## BiScTe3 (R3m)
GW (G0W0 from r2SCAN) results
calculated least direct gap: 1.45 eV
quasiparticle weight at valence top: 0.76
quasiparticle weight at conduction bottom: 0.74

## H₃KO₆Se₂ (Pbcn), structure from r2SCAN with the rVV10 vdW correction
G0W0 from r2SCAN results
calculated least direct gap: 7.63 eV
expt.: optical gap 4.9 eV (single crystal, 298 K, approximate value, optical absorption edge)

## Cl₆CrCsTl (P312)
r2SCAN+U+rVV10 results
calculated least direct gap: 1.96 eV
calculated band gap with spin-orbit coupling: 0.49 eV

## AuClCsI₂ (I4/mmm)
HSE06 results
calculated least direct gap: 0.85 eV
calculated band gap with spin-orbit coupling: 0.74 eV
calculated least direct gap with spin-orbit coupling: 0.76 eV

## AgCr₂O₈Y (I-4)
HSE06 results
calculated least direct gap: 2.67 eV

## HgUO4 (Cmmm)
HSE06 results
calculated least direct gap: 3.81 eV

## Fr2RbScCl6 (Fm-3m)
HSE06 results
calculated least direct gap: 5.74 eV
calculated band gap with spin-orbit coupling: 5.72 eV
calculated least direct gap with spin-orbit coupling: 5.75 eV

## CsGeKS₂ (C2/m)
HSE06 results
calculated least direct gap: 2.70 eV
calculated band gap with spin-orbit coupling: 2.56 eV

## CsH₄Rb₃ (I4/mmm)
HSE06 results
calculated least direct gap: 3.41 eV
calculated band gap with spin-orbit coupling: 3.41 eV

## Mg₂NbO₆V (R3)
HSE06 results
calculated least direct gap: 2.95 eV

## BaCaGa₄O₈ (Imm2)
GW (G0W0 from r2SCAN) results
calculated least direct gap: 5.81 eV
quasiparticle weight at valence top: 0.78
quasiparticle weight at conduction bottom: 0.84
calculated band gap with spin-orbit coupling: 5.81 eV
calculated least direct gap with spin-orbit coupling: 5.81 eV

## O₄SiSn (I4₁/amd)
HSE06 results
calculated least direct gap: 4.25 eV
calculated band gap with spin-orbit coupling: 4.26 eV

## C₉H₁₂O₃ (P-1)
HSE06 results
calculated least direct gap: 5.16 eV
calculated band gap with spin-orbit coupling: 5.15 eV

## Ag₃Cl₂F₆Tl (C2/m)
r2SCAN results
calculated least direct gap: 0.23 eV
calculated band gap with spin-orbit coupling: 0.08 eV

## As₂CsGaZn (C2/m)
HSE06 results
calculated least direct gap: 1.09 eV
calculated band gap with spin-orbit coupling: 0.92 eV

## O₂PbSr (P2₁/m)
HSE06 results
calculated least direct gap: 1.98 eV

## Ag₂Br₆NaSc (R3)
HSE06 results
calculated least direct gap: 3.61 eV
calculated band gap with spin-orbit coupling: 3.55 eV

## C₁₂H₁₂BrIO₂ (P-1)
HSE06 results
calculated least direct gap: 4.46 eV
calculated band gap with spin-orbit coupling: 4.28 eV
calculated least direct gap with spin-orbit coupling: 4.30 eV

## C6H13ClN2 (Cmc21)
HSE06 results
calculated least direct gap: 6.25 eV
calculated band gap with spin-orbit coupling: 6.25 eV

## KGeBrF2 (P21/m)
HSE06 results
calculated least direct gap: 4.62 eV
calculated band gap with spin-orbit coupling: 4.53 eV

## MnSnF6 (R-3)
r2SCAN+U results
calculated least direct gap: 3.00 eV
calculated band gap with spin-orbit coupling: 3.00 eV

## F₆NiPbRb₂ (Fm-3m)
HSE06 results
calculated least direct gap: 5.71 eV
calculated band gap with spin-orbit coupling: 5.11 eV

## I₆Li₂Th (P321)
HSE06 results
calculated least direct gap: 3.85 eV
calculated band gap with spin-orbit coupling: 3.54 eV

## FeP₅Si₃ (P1)
r2SCAN+rVV10 results
calculated least direct gap: 1.09 eV

## Be₂C₂Si (Ibca)
HSE06 results
calculated least direct gap: 1.65 eV

## CoRe2O8 (P-3m1)
HSE06 results
calculated least direct gap: 3.88 eV
calculated band gap with spin-orbit coupling: 3.82 eV

## Li₂Na₂S₅Zn₃ (R3m)
HSE06 results
calculated least direct gap: 3.12 eV

## Ba₃DyO₆Rh (R-3c)
HSE06 results
remark: 4f levels left out
calculated least direct gap: 3.91 eV

## Sr2SiS8O28 (P21/c)
HSE06 results
calculated least direct gap: 7.20 eV
calculated band gap with spin-orbit coupling: 7.20 eV

## InNbO₃ (R-3)
r2SCAN+rVV10 results
calculated least direct gap: 1.17 eV

## KInO2 (Pna21)
HSE06 results
calculated least direct gap: 3.36 eV
calculated band gap with spin-orbit coupling: 3.35 eV
density: 4.08 g/cm³
energy above competing phases: 59 meV/atom

## LaSe₆Tb₂Tl₃ (C2/m)
HSE06 results
remark: 4f levels left out
calculated least direct gap: 2.26 eV
calculated band gap with spin-orbit coupling: 1.79 eV
calculated least direct gap with spin-orbit coupling: 2.09 eV